r2SCAN run on tetragonal Mn3Ge, (101) slab, top layer Mn, then Mn and Ge and, on the other side, top layer Mn, then Ge finished: mean surface energy = 1.75 J/m², mean tensile surface stress averaged over directions = 0.6 N/m
r2SCAN run on B2 HoRh, (111) slab, top layer Rh, then Ho and, on the other side, top layer Ho, then Rh finished: mean surface energy = 1.64 J/m², mean tensile surface stress averaged over directions = 2.2 N/m
r2SCAN run on Gd5Fe2B6 (#166), (0001) slab, top layer 2 Gd, then Fe and, on the other side, top layer Gd, then 2 Gd finished: mean surface energy = 0.85 J/m², mean tensile surface stress averaged over directions = 1.2 N/m
r2SCAN run on Cu2HgGeTe2S2 (#42), (113) slab, top layer Te, then Cu and, on the other side, top layer Ge, then CuS finished: mean surface energy = 0.30 J/m², mean tensile surface stress averaged over directions = 1.0 N/m
r2SCAN run on BeZnGe2As4 (#121), (001) slab, top layer a half-occupied layer of BeZn, then 2 As finished: mean surface energy = 0.99 J/m², mean tensile surface stress averaged over directions = 0.6 N/m
r2SCAN run on Y2Fe3Si5 (P4/mnc), (110) surface, ending in Y over Si and, on the other side, ending in Fe over YSi finished: mean surface energy = 1.84 J/m², mean tensile surface stress averaged over directions = 1.4 N/m
r2SCAN run on Mg6GeO8 (#225), (100) slab, top layer Mg2GeO4, then O and, on the other side, top layer O, then Mg4O2 finished: mean surface energy = 1.06 J/m², filled surface states above valence top = 0.30 eV, empty surface states below conduction bottom = 0.49 eV, mean tensile surface stress averaged over directions = 2.7 N/m
r2SCAN run on DyMgIn (#189), (0001) slab, top layer Mg3In2, then Dy3In and, on the other side, top layer Dy3In, then Mg3In2 finished: mean surface energy = 1.31 J/m², mean tensile surface stress averaged over directions = 0.5 N/m
r2SCAN run on Sr2Ru3O10 (P-1), (201) surface, ending in RuO6 (out of Ru2O10) over O and, on the other side, ending in RuO4 (out of Ru2O10) over O finished: mean surface energy = 1.03 J/m², mean tensile surface stress averaged over directions = 0.8 N/m
r²SCAN+rVV10 run on CrTa2Se2S4 (#160), (0001) slab, top layer S, then Ta, S and Se finished: mean surface energy = 0.19 J/m², cleavage energy = 23.3 meV/Å², mean tensile surface stress averaged over directions = -0.1 N/m
r2SCAN run on ordered Hf0.5Ti0.5As (#186), (0001) slab, top layer Ti, then As and, on the other side, top layer As, then Hf finished: mean surface energy = 2.24 J/m², mean tensile surface stress averaged over directions = 0.3 N/m
r2SCAN run on hexagonal HfRuP, (10-10) slab, top layer a half-occupied layer of Ru, then P and, on the other side, top layer a half-occupied layer of Ru, then HfRuP finished: mean surface energy = 2.19 J/m², mean tensile surface stress averaged over directions = 3.9 N/m
r2SCAN run on GdY15O24 (#5), (001) slab, top layer YO3, then 2 Y and, on the other side, top layer YO2, then O, 2 Y, O, YO2, YO3 and GdY finished: mean surface energy = 1.34 J/m², filled surface states above valence top = 0.30 eV, empty surface states below conduction bottom = 0.70 eV, mean tensile surface stress averaged over directions = 0.3 N/m
r²SCAN+rVV10 run on Ca8Sb5Te (I-4), (301) surface, ending in Ca over Sb and, on the other side, ending in CaSbTe over 2 Ca finished: mean surface energy = 0.81 J/m², mean tensile surface stress averaged over directions = 0.4 N/m
r2SCAN run on Ti3Mn3SiAs2 (#189), (0001) slab, top layer Ti3Si, then Mn3As2 and, on the other side, top layer Mn3As2, then Ti3Si finished: mean surface energy = 1.76 J/m², mean tensile surface stress averaged over directions = 0.3 N/m
r2SCAN run on YMgPd (#189), (11-20) slab, top layer a half-occupied layer of Mg, then 2 Y and, on the other side, top layer a half-occupied layer of Mg, then 2 Mg finished: mean surface energy = 1.13 J/m², mean tensile surface stress averaged over directions = 1.3 N/m
r2SCAN run on WCo3 (#187), (0001) slab, top layer Co, then Co and W and, on the other side, top layer Co, then W finished: mean surface energy = 2.23 J/m², mean tensile surface stress averaged over directions = 0.2 N/m
r²SCAN+U run on Ca2CrVO7 (#8), (31-1) slab, top layer a half-occupied layer of O, then O, O, a half-occupied layer of O and CaCr and, on the other side, top layer a half-occupied layer of O, then O, a half-occupied layer of O and Ca finished: mean surface energy = 0.58 J/m², filled surface states above valence top = 0.38 eV, mean tensile surface stress averaged over directions = 0.5 N/m
r²SCAN+rVV10 run on Cu2CdSnTe2S2 (Fmm2), (001) surface, ending in half a plane of Cu over 2 S and, on the other side, ending in half a plane of Cu over 2 Te finished: mean surface energy = 0.43 J/m², mean tensile surface stress averaged over directions = -0.2 N/m
r2SCAN run on Rh2CuGa (Fm-3m), (111) surface, ending in Ga over Rh and, on the other side, ending in Rh over Cu finished: mean surface energy = 2.39 J/m², mean tensile surface stress averaged over directions = 1.3 N/m
r2SCAN run on Gd4B3C4 (#10), (001) slab, top layer Gd, then C and, on the other side, top layer C, then Gd finished: mean surface energy = 1.59 J/m², mean tensile surface stress averaged over directions = 3.1 N/m
r²SCAN+rVV10 run on Zr5Te8 (C2/m), (001) surface, ending in Te over 2 Te and, on the other side, ending in Te over 2 Zr finished: mean surface energy = 0.79 J/m², mean tensile surface stress averaged over directions = -0.2 N/m
r2SCAN run on TaPt3 (Pmmn), (010) surface, ending in 2 Pt over TaPt and, on the other side, ending in TaPt over 2 Pt finished: mean surface energy = 2.52 J/m², mean tensile surface stress averaged over directions = 2.1 N/m
r2SCAN run on Fe3Ni2Pd (Cmmm), (001) surface, ending in Ni2Pd over 3 Fe and, on the other side, ending in 3 Fe over Ni2Pd finished: mean surface energy = 2.35 J/m², mean tensile surface stress averaged over directions = 2.0 N/m